DFT results

| Crystal | Symmetry | Case | Theory | Remark | Result |
|---|---|---|---|---|---|
| ordered Cd0.5Zn0.5S (100) | Pmn21, orthorhombic | slab thickness = 3.9 Å | PBEsol | - | calculated energy gap 2.6 eV |
| ScRhAu | P63/mmc | - | r2SCAN | - | Sc-3d N(E_F) per eV per Sc atom 0.45; Rh-4d N(E_F) per eV per Rh atom 0.42; Au-5d N(E_F) per eV per Au atom 0.083 |
| Ba4Ir6O19 | I23, cubic | - | r2SCAN | - | elastic constant C11 213 GPa; elastic constant C12 75.5 GPa; elastic constant C44 38.0 GPa |
| HfPd3 | - | slab cut parallel to the (0001) plane, approx. thickness 12 Å, Ag instead of the outermost Pd | PBEsol | - | work function Φ 4.8 eV |
| Tl3Np3ZrS8 | R-3m, rhombohedral | - | r2SCAN+rVV10 | - | net magnetic moment μ 0.8 μ_B/atom |
| Cu2InAlSe2S2 | P1, triclinic | - | HSE06 | - | high-frequency dielectric constant 6.67; refr. index 2.58; birefringence δ 0.039; electronic zero-frequency reflectivity R(0) 0.195; electronic contribution to the polarizability 26.6 Å³ per formula unit |
| VCrIr3Mn3 | P-6m2, hexagonal | uniaxial [11-20] strain of +2% | PBEsol | - | minimum optical phonon frequency ω_min at the Γ point (imaginary modes negative) 105.2 1/cm |
| amorphous In40O60 | - | manganese on the indium site (MnIn) | HSE06 | this method failed its lab check; a learned potential made the glass | SD of the (+1/0) level above E_V over sites 0.24 eV |
| Mo5O12F3 | P1 | - | r2SCAN+U shifted to the HSE06 gap | - | static refractive index n(0) 3.61; high-frequency dielectric constant 13.0; refractive index at 589 nm 1.97; optical anisotropy Δn in the long-wavelength limit 1.435; Δn at 589 nm 0.945; threshold energy for direct absorption of 1 per micrometer 0.59 eV |
| Sc6P3Se2S | C2/m, monoclinic | - | r2SCAN | - | Sc-3d N(E_F) per eV per Sc atom 0.65; P-3p N(E_F) per eV per P atom 0.056; Se-4p N(E_F) per eV per Se atom 0.072; S-3p N(E_F) per eV per S atom 0.062 |
| CoRhP | P4/nmm, tetragonal | - | r2SCAN | - | bulk resistivity times mean free path along the axis where the product is largest 26.4 ×10⁻¹⁶ Ω m² |
| W4S6TeSe | Cm | - | PET-MAD-S 1.6+D3(BJ) (machine-learned potential) | - | volume 19 Å^3/atom |
| MnRh5 | Amm2 | - | r2SCAN | - | mean Mn Bader volume 10.2 Å^3; mean Rh Bader volume 14.4 Å^3 |
| LaAsTe (102) | Pnma, orthorhombic | top layer half a layer of As, then As, from the bulk band edges | r2SCAN+rVV10 | - | VBM depth below vacuum 5.1 eV |
| SnRuSe | P21/c, monoclinic | - | r2SCAN | - | bulk resistivity times mean free path along the axis where the product is largest 32.1 ×10⁻¹⁶ Ω m² |
| lithium niobate-type magnesium metatitanate | - | titanium self-interstitial (Ti(i)) | DD-RSH-CAM | - | (+4/+3) CTL above the VBM 3.59 eV; (+4/+3) CTL below the CBM 2.87 eV; (+3/+2) CTL above the VBM 4.41 eV; (+3/+2) CTL below the CBM 2.04 eV |
| CuPd (110) on top of MoB2 (10−14) (rhombohedral MoB2 structure) | - | - | r2SCAN+rVV10 | - | work of separation 3.46 J/m²; adhesion energy W_ad (capped at twice the metal's surface energy) 3.46 J/m²; wetting angle θ 39 degrees; metal–substrate distance 1.84 Å |
| YRhH6 | R-3m | - | r2SCAN | - | electron effective mass 0.54 m₀ |
| Sm6IrO12 | R-3 | - | r2SCAN shifted to the HSE06 gap | 4f levels left out | calculated absorption onset relative to the band gap 0.09 eV; threshold energy for direct absorption of 10 per micrometer 2.35 eV; direct optical absorption coefficient α at λ = 589 nm 0.00 per μm; ideal PCE at 0.5 μm absorber thickness (direct transitions only) 17.7 % |
| ScCo2B4 | Immm, orthorhombic | - | r2SCAN | - | g(E_F) 0.35 per eV per atom |
| SrCaMgP2 | Cmc21, orthorhombic | free carriers (electrons) | HSE06 + SOC | - | S at carrier concentration 1e+18 cm⁻³ and T = 900 K -546 μV K⁻¹; S at carrier concentration 1e+19 cm⁻³ and T = 900 K -349 μV K⁻¹; S at carrier concentration 1e+20 cm⁻³ and T = 900 K -171 μV K⁻¹; S at carrier concentration 1e+21 cm⁻³ and T = 900 K -72 μV K⁻¹ |
| Li4Sr2MgSi2N6 | C2/m, monoclinic | - | r2SCAN | - | formation energy per atom -1.0 eV/atom |
| ordered In0.5Al0.5S | C2/c, monoclinic | with the lattice vectors of InAlSe2 | SG4 | - | calculated minimum direct energy gap 0.712 eV |
| ytterbium oxychloride | R-3m, rhombohedral | - | r2SCAN+rVV10 | - | fully spin-polarised energy range at the top of the valence band 0.40 eV; spin splitting between the conduction band edges 4.02 eV |